| crystal | symmetry | theory | result |
|---|---|---|---|
| AgZnPO4 | P2_1 | r²SCAN | unit cell volume (28 atoms) 370.4 Å³; volume per atom 13.23 Å³ |
| K2Ba2SCl4 | Cm | r²SCAN | unit cell volume 4552 Å³; number of atoms in the cell 144 |